First-principles data

DFT (r2SCAN) predicts that Li7CrN4 (P42/nmc) has a nearest neighbours (Cr–N) of 1.81 Å and a nearest neighbours (Li–N) of 2.03 Å.